{"compound": "Cr5O12", "space_group": "R-3", "system": "double counting: following, bands: r2scan, kelvin: 600, wavelength: 633", "method": "r²SCAN+DMFT at 600 K with no U on the anions, paramagnetic, at long wavelengths", "long-wavelength index of refraction from dynamical mean-field theory": 2.53}
{"compound": "CrB-type YSi", "space_group": "Cmcm", "method": "SevenNet-0 (machine-learned potential)", "lowest zone-centre optic mode frequency (negative when imaginary) [cm-1]": 101.6}